First-principles data

HSE06+SOC gives holes in Cs2HgSe2 in Pbam a 300 K Seebeck coefficient when doped to 1e+18 carriers per cubic centimeter of 656 uV/K, a 300 K Seebeck coefficient when doped to 1e+19 carriers per cubic centimeter of 459 uV/K, a 300 K Seebeck coefficient when doped to 1e+20 carriers per cubic centimeter of 267 uV/K and a 300 K Seebeck coefficient when doped to 1e+21 carriers per cubic centimeter of 102 uV/K.